Computed values

Q: What does GGA-PBEsol give for NaLiBF5 [C2/c]?
A: The volume per atom is 11.7 Å3/atom.

Q: What does HSE give for CoAuTe2 [R-3m]?
A: The calculated Eg is 0.00 eV.

Q: What does r²SCAN give for Hf4AlC2O [P-6m2] (remark: metallic, and in good metals electrons carry most of the heat)?
A: The B/G is 1.48, the longitudinal sound velocity is 5.41 km s⁻¹, the transverse wave speed cT is 3.22 km s⁻¹, the Debye velocity is 3.57 km s⁻¹, the θ_Debye is 437 K and the minimum lattice thermal conductivity is 1.1 W/m·K.

Q: What does r²SCAN give for Y3BeCrS7 [P63]?
A: The Vzz(Cr) is -1.08 ×10²¹ V/m², the Cr quadrupolar asymmetry parameter ηQ is 0.00, the magnitude of the Cr quadrupole coupling constant is 3.91 MHz and the position of the highest-frequency peak in the chromium NQR spectrum is 1.95 MHz.

Q: What does r²SCAN give for the (111) surface of YMgNi4 [F-43m] (ending in half a plane of Mg over Ni)?
A: The work function is 3.88 eV.

Task: estimate the r²SCAN result for antiperovskite Mn4N (temperature: 600 K).
Answer: wavenumber below which vibrational modes carry 50% of the heat current 120 cm^-1 and wavenumber below which vibrational modes carry 90% of the heat current 205 cm^-1

Q: What does r²SCAN give for V6InSi [Pm-3]?
A: The imaginary part of the interband dielectric function at 3 eV is 19 and the imaginary part of the interband dielectric function at 5 eV is 9.2.

Task: estimate the r²SCAN result for HfNiRhPd [Pmmm].
Answer: absolute local spin moment on Ni including SOC 0.50 μ_B, absolute local spin moment on Rh including SOC 0.20 μ_B and total spin magnetic moment with spin-orbit coupling 0.61 μB per formula unit